Calculated properties

When chalcopyrite BeSiN<sub>2</sub> in I-42d is calculated with r²SCAN, the unit cell volume (Z = 4) is 133.1 Å³ and the volume per atom is 8.320 Å³.
We ran PBEsol on Ge3SnTi2O9 in P4/mmm and found that its unit cell volume (15 atoms) is 181.3 Å³.
We ran rigid-ion Morse (force field) on BaSc2SnO6 in R32 and found that its unit-cell volume (hexagonal axes) is 396.9 Å³ and its number of atoms in the cell is 30.
When TaTiSi in I4/mmm is calculated with MS0, the volume of the conventional unit cell is 186.1 Å³ and the number of atoms in the cell is 12.
When LaFe<sub>5</sub> in P6/mmm is calculated with r²SCAN, the cell volume (Z = 1) is 95.82 Å³.
When AgMn<sub>2</sub>GaTe<sub>4</sub> in I-42m is calculated with r²SCAN, the unit cell volume (16 atoms) is 495.5 Å³.
When HfTiS<sub>4</sub> in C2/m is calculated with rev-vdW-DF2, the volume of the unit cell is 244.9 Å³ and the number of formula units Z is 2.
We ran r²SCAN+U on CuGa<sub>3</sub>O<sub>6</sub> in Cm and found that its unit cell volume (20 atoms) is 208.6 Å³ and its volume per atom is 10.43 Å³.